Calculated properties

formula  symmetry  theory  remark  magnetic moment [μB/formula unit]
divanadium trioxide  R-3  vdW-DF  another spin order may be lower  1.19
K2NaBP2  C2/m  r2SCAN+rVV10  -  0.00
magnesium tetraboride  Pnma  r2SCAN+rVV10  -  0.00
SrCuGa  Pnma  DFT (r2SCAN)  -  0.00
In4Se2S  Pnnm  r2SCAN+rVV10  -  0.00
ZrNiAl  P-62m  DFT (r2SCAN)  -  0.00
InCrF5  Cmcm  PBE+U  -  0.00
D03-ordered Fe3Co  -  DFT (PBEsol)  -  9.07
MnFeCO4  Pnma  DFT (r2SCAN)  -  0.00
Cu11Sb3  Amm2  DFT (r2SCAN)  -  0.00
Ba3Sc2Cr2P2O5  I4/mmm  DFT (r2SCAN)  -  0.00
PbTiF6  R-3  DFT (r2SCAN)  -  0.00
Mn3FeC4  Pmm2  DFT (LDA)  another spin order may be lower  3.84
HfNi12Zn3  P4/mmm  DFT (r2SCAN)  -  4.44
Fe7Re6  R-3m  DFT (r2SCAN)  another spin order may be lower  13.45
Y5Rh2Te2  Cmce  DFT (r2SCAN)  the magnetic order is undecided  1.0
thallium tetrathiophosphate  I-43m  r2SCAN+rVV10  -  0.00
BaNi2P2O8  R-3  DFT (PBEsol)  -  0.00
NbS2Cl2  Cc  r2SCAN+rVV10  -  0.00
SrZrW2N6  C2/c  hybrid DFT (HSE06)  -  0.00
diboron trioxide  Cm  hybrid DFT (HSE06)  -  0.00
bismuth orthoniobate  Pbcn  r2SCAN+rVV10  -  0.00
orthorhombic calcium titanium trioxide  Pnma  hybrid DFT (HSE06)  -  0.00
A15 Nb3Ir  -  r2SCAN+rVV10  -  0.00